formula	space group	functional	result
NiPdAu₂O₄	#12	r2SCAN+U	unit cell volume 199.5 Å³; number of atoms in the cell 16; volume per atom 12.47 Å³
In4PAs3	P-43m	rSCAN	unit cell volume (8 atoms) 220.9 Å³; volume per atom 27.61 Å³
C₁₆H₂₂Br₆F₂N₂Sn	#2	SevenNet-l3i5+D3(BJ) (machine-learned potential)	unit cell volume 587.2 Å³; number of formula units Z 1
divanadium hydride	#12	PET-MAD-S 1.6 (machine-learned potential)	unit cell volume 57.23 Å³; number of atoms in the cell 6
Sc₂InN₃	#164	PET-OMat-S (machine-learned potential)	unit cell volume (12 atoms) 144.3 Å³
WMo₂Ni	#123	EAM (force field)	unit cell volume (Z = 1) 62.28 Å³
SrPb₁₅Se₁₆	#229	r2SCAN+rVV10	unit cell volume (64 atoms) 1860 Å³; volume per atom 29.06 Å³
WMoSe3Te	C2/m	SevenNet-l3i5+D3(BJ) (machine-learned potential)	unit cell volume 502.4 Å³; number of formula units Z 4
Mg₂PtH	#140	GGA-PBE	unit cell volume (Z = 4) 233.0 Å³; volume per atom 14.56 Å³
CsTa8Si2Te8	P4/m	r²SCAN	unit cell volume (19 atoms) 534.5 Å³
La₂Fe₂GaGe₂Si	#1	r²SCAN	unit cell volume (16 atoms) 316.8 Å³; volume per atom 19.80 Å³
MgHg₁₀TcSe₄S₈	#1	r2SCAN+rVV10	unit cell volume (Z = 1) 629.8 Å³; volume per atom 26.24 Å³